Computed values

compound; symmetry; case; functional; result
Tm₂BaO₄; #62; absolute temperature 300 K; r²SCAN; "50% thermal conductivity accumulation frequency at 100 nm grain size 85 cm⁻¹; 90% thermal conductivity accumulation frequency at 100 nm grain size 148 cm⁻¹"
SnAg₂Ca₂; #15; -; r²SCAN; D(EF) with spin-orbit interaction 0.24 per eV per atom
PH₄At; #129; -; HSE06; "computed smallest valence-to-conduction band separation at the same k-point 4.12 eV; computed fundamental gap including spin–orbit effects 3.23 eV; computed smallest same-k valence-to-conduction gap with SOC 3.25 eV"
BaHfP₂O₈; #147; -; r²SCAN; "Hf NQCC (absolute value) 936 MHz; highest Hf NQR frequency 201 MHz; main component Vzz of the EFG tensor at P -3.11 ×10²¹ V/m²; phosphorus electric field gradient (EFG) asymmetry parameter 0.00"